{"compound": "Zn₅HgMg₂S₈", "space_group": "P3m1, #156", "system": "neutral sulfur monovacancy (site 8 of 8), 64-atom simulation cell, with respect to the elemental phases", "method": "DFT (PBEsol)", "defect formation energy [eV]": 3.71}
{"compound": "Mg₄BaGe₃", "space_group": "P4/mmm, #123", "system": "neutral germanium monovacancy (8-fold site), 32-atom simulation cell, with respect to the elemental phases", "method": "hybrid DFT (HSE06)", "remark": "doubtful: it includes the strain energy of another functional's geometry", "defect formation energy [eV]": 2.47}